* non-crystalline Ge–Si–Se (9 at.% Ge, 32 at.% Si and 59 at.% Se): r²SCAN with HSE06's shift (remark: a learned potential made the glass) index of refraction at 1550 nm 2.364
* non-crystalline Sn–Ge–Se (13 at.% Sn, 34 at.% Ge and 53 at.% Se): r²SCAN with HSE06's shift (remark: a learned potential made the glass) index of refraction at 1550 nm 3.437
* non-crystalline Ge–Te–Se (37 at.% Ge, 48 at.% Te and 15 at.% Se): r²SCAN with HSE06's shift (remark: a learned potential made the glass) index of refraction at 1550 nm 4.229
* non-crystalline Ge–As–Se (31 at.% Ge, 38 at.% As and 31 at.% Se): r²SCAN with HSE06's shift (remark: a learned potential made the glass) index of refraction at 1550 nm 3.808
* non-crystalline Ge–Te–Se (14 at.% Ge, 39 at.% Te and 47 at.% Se): r²SCAN with HSE06's shift (remark: a learned potential made the glass) index of refraction at 1550 nm 3.429
* amorphous Ge15Te85: r²SCAN with HSE06's shift (remark: a learned potential made the glass) index of refraction at 1550 nm 4.587
* non-crystalline Ge–As–Se (27 at.% Ge, 18 at.% As and 55 at.% Se): r²SCAN with HSE06's shift (remark: a learned potential made the glass) index of refraction at 1550 nm 2.729